Crystal & Symmetry & Theory & Remark & Result \\
\hline
tetragonal Ca2SnGeAs4 & I-4 & TM & doubtful: it relaxed to a cell whose proportions differ from the given one's by over 8% & conventional cell volume 417.9 Å³; number of formula units Z 2; volume per atom 26.12 Å³ \\
NbRu5Si4 & P4/mmm & HSE06 hybrid DFT & - & unit cell volume (10 atoms) 128.2 Å³ \\
Ti3NiPd3 & C2/m & r2SCAN meta-GGA & - & unit-cell volume (Z = 4) 420.6 Å³ \\
layered perovskite KLaTiO4 & - & r2SCAN meta-GGA & - & unit cell volume 198.7 Å³; number of formula units Z 2; volume per atom 14.19 Å³ \\
Fe2VSn & Fm-3m & optB86b-vdW & - & cell volume V 212.3 Å³; number of atoms in the cell 16 \\
trigonal NaIrSe2 & P-3m1 & r2SCAN+rVV10 & - & conventional cell volume 80.84 Å³; number of formula units Z 1 \\
RuPdAs & F-43m & PET-OMAD-S (machine-learned potential) & - & unit cell volume 187.2 Å³; number of formula units Z 4 \\
Cs4HgP2 & R-3m & r2SCAN+rVV10 & - & volume of the unit cell (hexagonal axes, Z = 3) 917.7 Å³ \\
Cu (copper) & - & DFT (PBE) & - & cell volume V 47.97 Å³; number of atoms in the cell 4; volume per atom 11.99 Å³ \\
orthorhombic AlBAsSb & Pmm2 & r2SCAN meta-GGA & - & volume of the unit cell 83.34 Å³; number of formula units Z 1 \\
hexagonal InGaBiF & P63mc & PBE+D3(BJ) & - & unit cell volume 222.9 Å³; number of formula units Z 2 \\
tetragonal Mg2TeS & P-4m2 & DFT (PBE) & - & unit-cell volume 113.0 Å³; number of formula units Z 1; volume per atom 28.25 Å³ \\
trigonal KNaSiF6 (potassium sodium hexafluorosilicate) & P312 & r2SCAN+rVV10 & - & volume of the unit cell 132.1 Å³; number of formula units Z 1 \\
Th2C & P-3m1 & r2SCAN meta-GGA & - & cell volume (3 atoms) 74.43 Å³ \\
hexagonal LaLuO3 (lanthanum lutetium oxide) & P-6m2 & HSE06 hybrid DFT & - & unit cell volume (Z = 1) 100.0 Å³ \\
trigonal ordered ZnS0.5Se0.25Te0.25 & P3m1 & Stillinger-Weber (force field) & - & unit cell volume 184.4 Å³; number of atoms in the cell 8; volume per atom 23.05 Å³ \\
wolframite-type scandium niobate & - & r2SCANh & - & cell volume (12 atoms) 138.6 Å³ \\
rhombohedral ordered Al0.5Ga1.5O3 & R3 & MACE-MPA-0 (machine-learned potential) & - & cell volume V (hexagonal axes) 289.0 Å³; number of atoms in the cell 30; volume per atom 9.634 Å³ \\
orthorhombic CaRu2CP & Cmcm & PET-OMat-S (machine-learned potential) & - & unit-cell volume (Z = 4) 297.8 Å³ \\
cubic cadmium fluoride & - & DFT (PBE) & - & unit cell volume (12 atoms) 164.3 Å³ \\
tetragonal CuSn2O3 & P4mm & rev-vdW-DF2 & - & volume of the unit cell (12 atoms) 195.2 Å³ \\
Ti2IrSi2 & Immm & DFT-LDA & - & cell volume 142.9 Å³; number of formula units Z 2 \\
trigonal Pt2Al3 & P-3m1 & EAM (force field) & - & unit-cell volume 82.00 Å³; number of formula units Z 1 \\
rhombohedral LaAg2Zn & R-3m & r2SCAN meta-GGA & - & unit cell volume (hexagonal axes) 271.5 Å³; number of atoms in the cell 12; volume per atom 22.62 Å³ \\
AlN (aluminum nitride) & - & r2SCAN meta-GGA & - & conventional cell volume 41.80 Å³; number of atoms in the cell 4 \\
Ga3In2As4Sb & Cm & r2SCAN meta-GGA & - & conventional cell volume (20 atoms) 522.1 Å³; volume per atom 26.11 Å³ \\
cubic ZrCo5 & F-43m & HSE06 hybrid DFT & - & cell volume V 320.8 Å³; number of atoms in the cell 24 \\
rhombohedral Sr3CaRh8 & R3m & r2SCAN meta-GGA & - & volume of the unit cell (hexagonal axes) 670.3 Å³; number of formula units Z 3; volume per atom 18.62 Å³ \\
thortveitite-type Sc2Ge2O7 & C2/m & HSE06 hybrid DFT & - & cell volume V (22 atoms) 274.0 Å³ \\
cubic MnGa4 & Im-3m & HISS & not the ground state; doubtful & volume of the unit cell 186.5 Å³; number of atoms in the cell 10 \\
tetragonal MoPtAl2 & P4/mmm & r2SCAN meta-GGA & - & cell volume V 58.34 Å³; number of formula units Z 1 \\
Rb5Pu3O12 & P-62m & r2SCAN+U & - & volume of the conventional unit cell (Z = 1) 377.8 Å³; volume per atom 18.89 Å³ \\